First-principles data

Calculations on Cmcm CaAg(010) on P-3m1 La2O3(01-11) with r2SCAN+rVV10 with HSE06 band edges (remark: this method failed a lab check: a barrier's change between two metals on one substrate) yield an n-type barrier height of 1.06 eV and a p-type barrier height of 4.21 eV.
With DD-RSH-CAM, we obtain for Al on Sn's site in Hf3SnO8 in P2 a (0/−) thermodynamic transition level above the valence band edge of 2.25 eV and a (0/−) thermodynamic transition level below the conduction band edge of 4.56 eV.